## KH3Cl4 (space group R-3c, rhombohedral)
r²SCAN results
rms displacement of K along c at 298 K: 0.199 Å
rms vibrational amplitude of potassium in a direction perpendicular to c at 298 K: 0.233 Å
rms displacement of H along c at 298 K: 0.255 Å
rms vibrational amplitude of hydrogen in a direction perpendicular to c at 298 K: 0.246 Å
rms displacement of Cl along c at 298 K: 0.290 Å
rms vibrational amplitude of chlorine in a direction perpendicular to c at 298 K: 0.207 Å

## BaPr2MnS5 (space group I4/mcm)
r²SCAN results
rms displacement of S along c at 298 K: 0.108 Å
rms vibrational amplitude of sulfur in a direction perpendicular to c at 298 K: 0.107 Å